Compound & Space group & Functional & Result \\
\hline
RbTlGa₂F₈ & No. 82 & r2SCAN meta-GGA & effective mass of electrons in the (001) plane 0.99 m_e; electron effective mass along c 1.6 m_e \\
GeSi₂As₃ & No. 12 & r2SCAN+rVV10 & electron mass 6° off the ab-plane normal 0.21 m_e; electron mass parallel to the b-axis 0.45 m_e; me* (6° from [100]) 0.60 m_e \\
CaIn₂Se₄ & No. 63 & r2SCAN+rVV10 & electron effective mass along c 0.15 m_e; electron effective mass along [100] 0.27 m_e; electron mass parallel to the b-axis 1.3 m_e \\
CaTa₂O₆ & No. 136 & r2SCAN meta-GGA & effective mass of electrons in the (001) plane 3.8 m_e; electron effective mass along c 0.87 m_e \\
C₈H₆F₃IO₆S & No. 2 & r2SCAN+rVV10 & electron effective mass along [100] 1.3 m_e; electron mass 5° off the ab-plane normal 12 m_e \\
Sm(IO3)3·2H2O & P-1 & r2SCAN+rVV10 & effective electron mass m*e (∥ [11̄0]) 1.2 m_e; electron effective mass me* at 14° to [111] 2.5 m_e; electron effective mass me* at 7° to [111̄] 8.7 m_e \\
Rb4PrAc3O8 & R-3m & r2SCAN meta-GGA & effective mass of electrons in the (001) plane 0.47 m_e; electron effective mass along c 0.49 m_e \\
In₂ZrS₃ & No. 11 & r2SCAN+rVV10 & electron mass parallel to the b-axis 0.30 m_e; effective mass of electrons at an angle of 7° to the crystallographic c axis 1.6 m_e; effective mass of electrons at an angle of 7° to the normal of the (100) plane 3.1 m_e \\
SrRhF₆ & No. 148 & r2SCAN meta-GGA & effective mass of electrons in the (001) plane 9.7 m_e; electron effective mass along c 7.8 m_e \\
CsRb₂Bi₂Cl₉ & No. 164 & r2SCAN+rVV10 & effective mass of electrons in the (001) plane 0.70 m_e; electron effective mass along c 0.71 m_e \\
BaZnOS & Cmcm & r2SCAN meta-GGA & electron effective mass along [100] 0.25 m_e; electron mass parallel to the b-axis 0.58 m_e; electron effective mass along c 0.99 m_e \\
TlNbWO₆ & No. 74 & r2SCAN meta-GGA & electron effective mass along [100] 0.78 m_e; electron effective mass along c 1.3 m_e; electron mass parallel to the b-axis 1.5 m_e \\
C₈H₁₁Cl₂N₃O₄ & No. 2 & r2SCAN+rVV10 & effective mass of electrons at an angle of 17° to the crystallographic c axis 1.5 m_e; effective mass of electrons at an angle of 17° to the normal of the (100) plane 2.3 m_e; electron effective mass at 5° from the normal to the ac plane 36 m_e \\
TlVBr4 & C2/m & r2SCAN+U+rVV10 & electron effective mass along c 0.95 m_e; electron mass parallel to the b-axis 6.1 m_e \\
AgAlSiO4 & I-4 & r2SCAN meta-GGA & effective mass of electrons in the (001) plane 0.47 m_e; electron effective mass along c 0.49 m_e \\
AgZrGe2O7 & C2 & r2SCAN meta-GGA & me* (4° from [100]) 4.7 m_e; electron mass 4° off the ab-plane normal 13 m_e; electron mass parallel to the b-axis 19 m_e \\
KErS₂ & No. 166 & r2SCAN+rVV10 & effective mass of electrons in the (001) plane 0.48 m_e; electron effective mass along c 0.70 m_e \\
Nd₂(C₂O₄)₃·6H₂O & No. 2 & r2SCAN+rVV10 & electron effective mass along [100] 5.5 m_e \\
Li3BaTcN3 & R-3 & r2SCAN meta-GGA & effective mass of electrons in the (001) plane 1.4 m_e; electron effective mass along c 1.8 m_e \\
BiMgRuO6 & P-31c & r2SCAN meta-GGA & effective mass of electrons in the (001) plane 1.2 m_e; electron effective mass along c 11 m_e \\
K₂ZrI₄Cl₂ & No. 12 & r2SCAN+rVV10 & electron mass parallel to the b-axis 0.80 m_e; electron effective mass along c 1.1 m_e \\
SrCaU₂O₈ & No. 166 & r2SCAN meta-GGA & effective mass of electrons in the (001) plane 2.7 m_e \\
Sr₂Sb₂O₂Te₃ & No. 12 & r2SCAN+rVV10 & effective mass of electrons at an angle of 11° to the normal of the (100) plane 0.16 m_e; electron mass parallel to the b-axis 0.36 m_e; effective mass of electrons at an angle of 11° to the crystallographic c axis 20 m_e \\
CsK₂Au₃ & No. 123 & r2SCAN meta-GGA & effective mass of electrons in the (001) plane 0.22 m_e; electron effective mass along c 0.53 m_e \\
Cs₃ScNp₂Se₆ & No. 12 & r2SCAN+rVV10 & electron mass parallel to the b-axis 0.35 m_e; me* (3° from [100]) 0.36 m_e; electron mass 3° off the ab-plane normal 0.71 m_e \\
Ba₂MnO₃ & No. 15 & r2SCAN+U & electron effective mass along [100] 0.97 m_e; electron mass parallel to the b-axis 1.1 m_e; conduction-band effective mass normal to the (001) plane 13 m_e \\
TlCmS₂ & No. 166 & r2SCAN+rVV10 & effective mass of electrons in the (001) plane 0.80 m_e; electron effective mass along c 1.6 m_e \\
In3CrCl6 & R-3c & r2SCAN+U+rVV10 & effective mass of electrons in the (001) plane 3.8 m_e; electron effective mass along c 2.8 m_e \\
LaAc2P3 & Immm & r2SCAN+rVV10 & electron effective mass along c 0.17 m_e; electron effective mass along [100] 0.18 m_e; electron mass parallel to the b-axis 0.19 m_e \\
KZnBr₃·2H₂O & No. 14 & r2SCAN meta-GGA & effective mass of electrons at an angle of 19° to the normal of the (100) plane 0.36 m_e; effective mass of electrons at an angle of 19° to the crystallographic c axis 0.43 m_e; electron mass parallel to the b-axis 0.44 m_e \\
Na2LiRhH4 & Cmcm & r2SCAN meta-GGA & electron effective mass along [100] 0.15 m_e; electron mass parallel to the b-axis 0.86 m_e; electron effective mass along c 1.2 m_e \\
PbThI₆ & No. 163 & r2SCAN+rVV10 & effective mass of electrons in the (001) plane 1.2 m_e; electron effective mass along c 0.71 m_e \\